crystal & symmetry & case & theory & result \\
\hline
ordered Cd$_{0.2}$Zn$_{0.8}$Se & I-4m2 & (1110) facet, CdZn$_{4}$Se$_{5}$-terminated, with CdZn$_{4}$Se$_{5}$ beneath, from the bulk band edges & DFT-HSE06 & surface ionization potential (IP) 6.19 eV \\
Cu$_{2}$CdSiS$_{3}$Se & Cm & (010) facet, thickness t = 11.6 Å & DFT-HSE06 & calculated electronic band gap 2.44 eV \\
VMnPt4Al2 & P4mm & - & DFT-PBEsol & DOS within ~0.4 eV of E$_{F}$ 0.687 states/eV per atom; largest atomic spin magnetic moment 3.603 μ_B \\
NiAu$_{2}$CuSn$_{2}$ & Immm & (010) facet, thickness t = 8.3 Å & DFT-r2SCAN & average distance from each atom to its closest neighbor 2.637 Å; film thickness (nucleus to nucleus) 6.713 Å; separation of the closest pair of atoms 2.596 Å \\